Compound & Symmetry & Method & Result \\
\hline
ZrNiPt$_2$ & P4/mmm, tetragonal & DFT (PBEsol) & mean atomic volume 15 Å3/atom \\
MgV$_3$O$_6$ & P2$_1$, monoclinic & r²SCAN+D3 & total magnetic moment per atom 0.5 Bohr magnetons per atom \\